Computed values

Cd3Sb2S4Br4 (space group C2/m)
functional: r2SCAN+D4
net magnetization: 0.00 μB/atom

YLi3N2 (space group P-3m1)
functional: r²SCAN
net magnetization: 0.00 μB/atom

BeCH4I2 (space group Ama2)
functional: r2SCAN+D3
net magnetization: 0.00 μB/atom

Sb2Te2S (space group R-3m)
functional: r2SCAN+rVV10
net magnetization: 0.00 μB/atom

SnMgLaH (space group P-6m2)
functional: r²SCAN
net magnetization: 0.00 μB/atom

FeMgLa2O6 (space group P21/c)
functional: GGA-PBE
net magnetization: 0.40 μB/atom

Sr2FeWO6 (space group P1)
functional: r2SCAN+U
net magnetization: 0.00 μB/atom

ScSO4Cl (space group C2/c)
functional: r2SCAN+rVV10
net magnetization: 0.00 μB/atom

CdBr2 (space group R-3m)
functional: r2SCAN+rVV10
net magnetization: 0.00 μB/atom

HgK4As2 (space group R-3m)
functional: r2SCAN+rVV10
net magnetization: 0.00 μB/atom

TaIrO4 (space group P2/c)
functional: r²SCAN
net magnetization: 0.00 μB/atom

ordered KMg0.5Cd1.5Bi2 (space group P-4m2)
functional: r²SCAN
net magnetization: 0.00 μB/atom

Pd2Mg2Ca (space group I4/mmm)
functional: r²SCAN
net magnetization: 0.00 μB/atom

Be3K2SiAs4 (space group Cm)
functional: r2SCAN+rVV10
net magnetization: 0.00 μB/atom

CsHfF5 (space group C2/m)
functional: r²SCAN
net magnetization: 0.00 μB/atom

Cr5F12 (space group C222)
functional: r2SCAN+U
net magnetization: 0.12 μB/atom